Formula & Symmetry & Theory & Volume of the unit cell [Å³] & Number of formula units Z \\
\hline
Au6SnSb & No. 225 & mBEEF & 595.2 & 4 \\